First-principles data

crystal & space group & functional & result \\
\hline
rhombohedral K2Rb2Sb2Zn & R-3m & r2SCAN+rVV10 & unit cell volume (hexagonal axes) 919.2 Å³; number of atoms in the cell 21; volume per atom 43.77 Å³ \\
tetragonal Au3Hf2Pd & P4mm & PBEsol & unit cell volume (6 atoms) 104.8 Å³; volume per atom 17.47 Å³ \\
orthorhombic AcNbO3 & Imma & PBEsol & unit cell volume (20 atoms) 269.6 Å³ \\
orthorhombic Ag2Mg & Cmcm & PBE & unit cell volume 218.4 Å³; number of formula units Z 4; volume per atom 18.20 Å³ \\
orthorhombic Cu2LiS3SeTa & Ima2 & MACE-MPA-0 (machine-learned potential) & unit cell volume 778.8 Å³; number of formula units Z 4 \\
orthorhombic CaO9Sr2Ti3 & Cmmm & MACE-MPA-0 (machine-learned potential) & unit cell volume (Z = 2) 362.9 Å³ \\
trigonal SSeZr & P3m1 & OFR2 & unit cell volume (3 atoms) 72.42 Å³ \\
tetragonal BaCa2O12Re4Sr & P42mc & HSE06 & unit cell volume (40 atoms) 491.6 Å³ \\